Computed values

AlGaP2 [P-4m2]
functional: PBEsol
cell volume (4 atoms): 81.16 Å³

Ga2NAs [C2/m]
functional: revPBE
unit-cell volume: 292.6 Å³
number of atoms in the cell: 16
volume per atom: 18.29 Å³